formula	symmetry	method	result
Ta₂Sn₃CdO₉	Cm	r²SCAN	volume of the conventional unit cell 433.2 Å³; number of formula units Z 2; volume per atom 14.44 Å³
GeSi₂C₂Sn	P3m1	PBEsol	volume of the conventional unit cell 92.02 Å³; number of formula units Z 1
CsSbS₂	R3m	MACE-MPA-0 (machine-learned potential)	volume of the conventional unit cell (hexagonal axes, Z = 3) 363.9 Å³
huntite-type Ga₃GdB₄O₁₂	-	PBE+U	volume of the conventional unit cell (hexagonal axes) 601.8 Å³; number of formula units Z 3
ordered Si₀.₅Ge₀.₅	I4̄m2	GFN1-xTB (tight binding)	volume of the conventional unit cell (12 atoms) 276.6 Å³
Mg₂Pb₃S₃Se₂	R3m	HSE06	volume of the conventional unit cell (hexagonal axes, 30 atoms) 721.2 Å³; volume per atom 24.04 Å³
ordered Ga₀.₇₅Al₀.₂₅As	P3m1	GFN1-xTB (tight binding)	volume of the conventional unit cell (8 atoms) 187.5 Å³
MnLa₂BaO₆	Cm	r2SCAN+U	volume of the conventional unit cell (20 atoms) 319.0 Å³; volume per atom 15.95 Å³
SnLi₂N₂	P3̄m1	PBE	volume of the conventional unit cell 51.50 Å³; number of atoms in the cell 5
CaZnOS	P63mc	HSE06	volume of the conventional unit cell (8 atoms) 139.6 Å³
B2NP	P-6m2	r2SCAN+rVV10	volume of the conventional unit cell 49.34 Å³; number of formula units Z 1
GaInCa₃	Cmcm	r2SCAN+D4	volume of the conventional unit cell 587.2 Å³; number of atoms in the cell 20
Ni₂PtTiSi₈	Cmmm	PET-OMat-S (machine-learned potential)	volume of the conventional unit cell (24 atoms) 356.1 Å³
WCuSe₄	P2/c	PBEsol	volume of the conventional unit cell 232.1 Å³; number of atoms in the cell 12; volume per atom 19.34 Å³
La3Ir4Ge13	Pm-3n	r²SCAN	volume of the conventional unit cell (Z = 2) 768.4 Å³
ZnLaSiSb	P1	r2SCAN+rVV10	volume of the conventional unit cell 2088 Å³; number of atoms in the cell 80